- SmCr4Al8 (I4/mmm): DFT (r2SCAN) Drude plasma frequency 2.10 eV, vF,rms 3.31 ×10⁵ m/s, product of resistivity and mean free path 38.1 ×10⁻¹⁶ Ω m², min. plasma freq. 1.62 eV, Drude plasma energy (maximum over directions) 2.30 eV, ρ × λ (best axis) 32.3 ×10⁻¹⁶ Ω m²
- Mg3Pd3Al (R-3m): DFT (r2SCAN) Drude plasma frequency 5.52 eV, vF,rms 6.80 ×10⁵ m/s, product of resistivity and mean free path 12.5 ×10⁻¹⁶ Ω m², min. plasma freq. 5.41 eV, Drude plasma energy (maximum over directions) 5.74 eV, ρ × λ (best axis) 12.1 ×10⁻¹⁶ Ω m²
- SrNiRhSb2 (P4/nmm): DFT (r2SCAN) Drude plasma frequency 4.39 eV, vF,rms 5.53 ×10⁵ m/s, product of resistivity and mean free path 14.9 ×10⁻¹⁶ Ω m², min. plasma freq. 2.98 eV, Drude plasma energy (maximum over directions) 4.94 eV, ρ × λ (best axis) 11.7 ×10⁻¹⁶ Ω m²
- La2Pd5Cu5 (Pmmm): DFT (r2SCAN) Drude plasma frequency 4.20 eV, vF,rms 5.56 ×10⁵ m/s, product of resistivity and mean free path 16.3 ×10⁻¹⁶ Ω m², min. plasma freq. 3.20 eV, Drude plasma energy (maximum over directions) 5.58 eV, ρ × λ (best axis) 9.75 ×10⁻¹⁶ Ω m²
- Nb3CrB7 (Cmcm): DFT (r2SCAN) Drude plasma frequency 3.56 eV, vF,rms 4.03 ×10⁵ m/s, product of resistivity and mean free path 17.1 ×10⁻¹⁶ Ω m², min. plasma freq. 3.39 eV, Drude plasma energy (maximum over directions) 3.75 eV, ρ × λ (best axis) 15.3 ×10⁻¹⁶ Ω m²
- Sc6PdIn2 (P-62m): DFT (r2SCAN) Drude plasma frequency 2.88 eV, vF,rms 3.25 ×10⁵ m/s, product of resistivity and mean free path 22.9 ×10⁻¹⁶ Ω m², min. plasma freq. 1.48 eV, Drude plasma energy (maximum over directions) 4.52 eV, ρ × λ (best axis) 10.1 ×10⁻¹⁶ Ω m²
- Cu4AgZn2 (Immm): DFT (r2SCAN) Drude plasma frequency 7.58 eV, vF,rms 10.2 ×10⁵ m/s, product of resistivity and mean free path 9.07 ×10⁻¹⁶ Ω m², min. plasma freq. 6.33 eV, Drude plasma energy (maximum over directions) 8.38 eV, ρ × λ (best axis) 7.56 ×10⁻¹⁶ Ω m²
- Y2ScZn3 (P4/mmm): DFT (r2SCAN) Drude plasma frequency 4.01 eV, vF,rms 3.87 ×10⁵ m/s, product of resistivity and mean free path 12.8 ×10⁻¹⁶ Ω m², min. plasma freq. 3.48 eV, Drude plasma energy (maximum over directions) 4.25 eV, ρ × λ (best axis) 11.6 ×10⁻¹⁶ Ω m²